First-principles data

Calculations on AlLuNiRe in No. 216 with DFT (PBEsol) yield a unit-cell volume (Z = 4) of 246.4 Å³.
Calculations on CuHf4Pd in No. 65 with r2SCAN meta-GGA yield a unit-cell volume (Z = 2) of 227.6 Å³.
With MACE-MPA-0 (machine-learned potential), we obtain for Au2InLa in No. 194 a unit-cell volume of 195.4 Å³ and a number of atoms in the cell of 8.
With r2SCAN meta-GGA, we obtain for Ba2CdZn7 in No. 115 a unit-cell volume of 227.5 Å³ and a number of formula units Z of 1.
Calculations on N2SbSc4Te in No. 187 with r2SCAN meta-GGA yield a unit-cell volume of 136.5 Å³, a number of atoms in the cell of 8 and a volume per atom of 17.06 Å³.
Calculations on C5H8Se3 in No. 15 with r2SCAN+D3(BJ) yield a unit-cell volume (Z = 4) of 823.6 Å³ and a volume per atom of 12.87 Å³.
With r2SCAN meta-GGA, we obtain for H3HfRu in No. 63 a unit-cell volume of 172.4 Å³ and a number of formula units Z of 4.
Calculations on filled skutterudite Fe4P12Sr with r2SCAN meta-GGA yield a unit-cell volume of 478.4 Å³, a number of atoms in the cell of 34 and a volume per atom of 14.07 Å³.
With r2SCAN meta-GGA, we obtain for CoScSi in No. 62 a unit-cell volume (12 atoms) of 174.1 Å³.
Calculations on TiPdAu2 in Pmmn with EAM (force field) yield a unit-cell volume of 135.4 Å³, a number of formula units Z of 2 and a volume per atom of 16.92 Å³.
With DFT-LDA, we obtain for Ga3P2As in P3m1 a unit-cell volume of 123.1 Å³, a number of formula units Z of 1 and a volume per atom of 20.52 Å³.
Calculations on NbNi5 in No. 216 with r2SCAN meta-GGA yield a unit-cell volume of 278.6 Å³ and a number of atoms in the cell of 24.
With HSE06+D3, we obtain for F2Xe in No. 139 a unit-cell volume of 138.1 Å³, a number of formula units Z of 2 and a volume per atom of 23.02 Å³.
Calculations on N3Nb2Zr in No. 12 with DFT (PBEsol) yield a unit-cell volume of 261.6 Å³ and a number of atoms in the cell of 24.
With DFT (PBEsol), we obtain for hcp Tc a unit-cell volume of 27.95 Å³, a number of atoms in the cell of 2 and a volume per atom of 13.98 Å³.
With HSE06 hybrid DFT, we obtain for Hg4Po3Te in Pm-3m a unit-cell volume (Z = 1) of 237.7 Å³.